crystal  space group  theory  remark  result
W2MoReTe8  Pmm2  DFT (LDA)  -  cell volume V 289.3 Å³; number of formula units Z 1
ScInAl2O6  R3  SevenNet-0+D3(BJ) (machine-learned potential)  -  cell volume V (hexagonal axes, 30 atoms) 302.6 Å³
Hf5Te8  C2/m  DFT-PBEsol  -  unit-cell volume 708.8 Å³; number of atoms in the cell 26
Tl2Ti2O7  C2/m  SevenNet-l3i5 (machine-learned potential)  -  volume of the unit cell 333.2 Å³; number of atoms in the cell 22
ZnTiSb2  R3m  DFT-PBE  -  unit cell volume (hexagonal axes) 363.4 Å³; number of formula units Z 3
ZnB2S4  P21  DFT-r2SCAN  -  volume of the unit cell (Z = 2) 222.3 Å³; volume per atom 15.88 Å³
layered lithium cobaltate  -  PET-OMAD-S (machine-learned potential)  -  cell volume (hexagonal axes, Z = 3) 94.73 Å³; volume per atom 7.894 Å³
K2WOCl5  I4mm  DFT-HSE06  -  cell volume 478.7 Å³; number of formula units Z 2
TiNiGe4  F222  DFT-PBEsol  -  unit cell volume 365.8 Å³; number of formula units Z 4
CsCr2F7  Cmcm  r2SCAN+rVV10  -  unit cell volume 614.4 Å³; number of formula units Z 4
ScMgSn2  P4/mmm  DFT-r2SCAN  -  cell volume 90.68 Å³; number of formula units Z 1
zinc-blende SnGe  -  r2SCAN+SOC  -  unit cell volume 230.1 Å³; number of formula units Z 4
Pt2Au  I4/mmm  r2SCAN+rVV10  -  cell volume V 95.41 Å³; number of atoms in the cell 6; volume per atom 15.90 Å³
Hf3Nb2Al3  P63/mcm  DFT-r2SCAN  -  volume of the unit cell (16 atoms) 301.3 Å³; volume per atom 18.83 Å³
GeZnSi2O6  R3  SevenNet-l3i5 (machine-learned potential)  doubtful: it relaxed to a cell whose proportions differ from the given one's by over 8%  unit cell volume (hexagonal axes, Z = 3) 437.3 Å³; volume per atom 14.58 Å³
Ba2Ir3Pt  R-3m  SevenNet-0 (machine-learned potential)  -  unit cell volume (hexagonal axes, Z = 3) 378.0 Å³
WZn7  Fm-3m  optPBE-vdW  -  unit cell volume 484.1 Å³; number of atoms in the cell 32
BaNi2Cl6  P21/m  r2SCAN+U  -  volume of the conventional unit cell (Z = 2) 436.7 Å³
NaScCdH6  P-6  DFT-HSE06  -  cell volume V (Z = 1) 90.42 Å³
AuCu3-type LuPt3  -  PET-OMAD-S (machine-learned potential)  -  cell volume V (Z = 1) 65.63 Å³
InGa2Se4  P-42m  DFT-r2SCAN  -  unit cell volume 194.9 Å³; number of atoms in the cell 7
HfPtGa2  Cmcm  MACE-MPA-0 (machine-learned potential)  -  cell volume (16 atoms) 269.0 Å³
GaSCl  P21/m  PET-MAD-S 1.6+D3(BJ) (machine-learned potential)  -  volume of the conventional unit cell (Z = 2) 143.6 Å³; volume per atom 23.93 Å³
In2SnBi2  C2/m  PET-MAD-S 1.6 (machine-learned potential)  doubtful: it relaxed to a cell whose proportions differ from the given one's by over 8%  conventional cell volume 593.6 Å³; number of formula units Z 4